First-principles data

Within r2SCAN, orthorhombic NaBF4 is found to have a field gradient Vzz (Na) of -0.43 ×10²¹ V/m², a field gradient's asymmetry (Na) of 0.17, a quadrupole coupling size (Na) of 1.07 MHz, a highest NQR line (Na) of 0.537 MHz, a field gradient Vzz (B) of -0.044 ×10²¹ V/m² and a field gradient's asymmetry (B) of 0.67.

P2 Pt7 Sc1 [I4/mmm] was studied in r2SCAN, where its mean interband ε2 from 800 to 2500 nm equals 26.

Within r²SCAN+U, F6 Mo1 Zn1 [C2/m] is found to have a formation energy of -2.68 eV per atom.

Within r2SCAN, ordered Ba1.5Sr3.5In2 [C2/m] (remark: metallic, and in good metals electrons carry most of the heat) is found to have a bulk over shear modulus of 2.03, a longitudinal sound speed of 2.60 km/s, a transverse sound speed of 1.42 km/s, a mean sound speed of 1.58 km/s, a Debye temperature of 133 K and a minimum lattice thermal conductivity of 0.24 W/(m K).

In1 Ru4 Zr5 [P4/mmm] was studied in r2SCAN, where its electrons per atom (filled shells, Zr 4d) equals 2.9, its band centre from the Fermi level (filled shells, Zr 4d) equals -2.72 eV, its electrons per atom (filled shells, Ru 4d) equals 7.4, its band centre from the Fermi level (filled shells, Ru 4d) equals -2.82 eV, its electrons per atom (filled shells, In 5s) equals 1.1 and its band centre from the Fermi level (filled shells, In 5s) equals -6.28 eV.

Within r²SCAN+rVV10 with HSE06 band edges, F-43m CuCl(110) on F-43m AlP(110) (remark: this method missed its lab check) is found to have a valence offset (film less substrate) of 0.01 eV and a conduction offset (film less substrate) of 0.11 eV.

Within r2SCAN, Ti2Pd2GaBi [I-42d] is found to have a bulk modulus of 123 GPa.

Within r2SCAN, Sn1 Ta3 [P4/mmm] is found to have a formation energy of -0.02 eV per atom.

Ca2RhSnGe [C2/m] was studied in r2SCAN, where its interband ε2 (3 eV) equals 9.9 and its interband ε2 (5 eV) equals 6.5.

Within r²SCAN+rVV10, Fm-3m Ni(111) on P6/mmm ThNi2(0001) is found to have a work of separation of 4.12 J/m², a shortest distance across of 2.40 Å and a contact potential of 0.37 eV.

Within r2SCAN, In3 Ir1 Pt1 Ti3(10-10) [P-6] (outermost layer In, subsurface Pt) is found to have a work function of 4.52 eV.

C18H46Cl2N2O2Si2 [P-1] was studied in r²SCAN+rVV10, where its energy above hull equals 122 meV/atom, its cohesive energy equals 4.11 eV/atom and its density equals 1.20 g/cm³.

Al2 Cu8 Si1 [C2/m] was studied in r2SCAN, where its shear modulus equals 50.9 GPa, its Young's modulus equals 137 GPa, its Poisson ratio equals 0.35, its density equals 7.43 g/cm³, its hydrostatic bulk modulus equals 153 GPa and its universal anisotropy index equals 4.7.

Within r2SCAN, Ir3 Pd5 [P4/mmm] is found to have a formation energy of 0.15 eV per atom.

Pd1 S2 Sr1 [Cmcm] was studied in r2SCAN, where its energy above hull equals 91 meV/atom, its cohesive energy equals 4.33 eV/atom and its density equals 4.56 g/cm³.

Sc7Rh2S2 [Imm2] was studied in r2SCAN, where its width of hyperbolic range equals 0.00 eV and its mean interband ε2 from 800 to 2500 nm equals 36.